Simulation summary

With HSE06, we obtain for the Mg-Hf-Zn compound MgHfZn (P4/nmm) an energy of formation of -0.10 eV per atom. Calculations on ordered Hf₀.₂Ti₀.₈Ru (P4/mmm) with r2SCAN yield an energy of formation of -0.82 eV per atom.